DFT results

According to DFT-r2SCAN, Ca2CdPt4Ge3 (space group P-4m2) has a bulk modulus K of 110 GPa. At the DD-RSH-CAM+SOC level, zircon-type LuVO4 (space group I41/amd) (+2% uniaxial strain along [110]) shows a calculated minimum direct band gap of 6.086 eV. Experimentally, unstrained LuVO4 (I41/amd) has a band gap of 3.8 eV (single crystal). At the r2SCAN+rVV10 level, a CuInS2(103)/CuGaSe2(103) junction, fit 3 shows a W_sep of 1.69 J/m², a minimum distance across the interface of 2.25 Å and an interface dipole barrier of 0.27 eV. According to HSE06+SOC, free carriers (electrons) in LaSeF (space group P-6m2) has a Seebeck coefficient S at T = 600 K and doping concentration 1e+18 cm⁻³ of -450 uV/K, a Seebeck coefficient S at T = 600 K and doping concentration 1e+19 cm⁻³ of -257 uV/K and a Seebeck coefficient S at T = 600 K and doping concentration 1e+20 cm⁻³ of -97 uV/K. At the DFT-r2SCAN level, BaAg2GeS4 (space group I222) shows a Raman shift of the strongest line of 357 cm^-1, a percentage of the total Raman spectral area in the strongest line of 48, a scattering efficiency of the strongest Raman line of 2100 ×10⁻⁹ per cm per sr, a spectrally integrated Raman efficiency (all bands) of 4400 ×10⁻⁹ per cm per sr and an average high-frequency dielectric constant ε∞ of 5.89. At the DFT-r2SCAN level, MgHfPt4Si2 (space group Amm2) shows a maximum hafnium nuclear quadrupole resonance (NQR) frequency of 150 MHz. According to r2SCAN+SOC, Fe7Co (space group P2/m) has a μ_orb of Co (spins ∥ [1 0 0.09]) of 0.065 μB and an orbital moment of Co for c-axis magnetisation of 0.069 μB. According to r2SCAN+rVV10, As2Te5 (space group C2/m) has an ε1 at 633 nm of 13 and an ε2 at 633 nm of 24.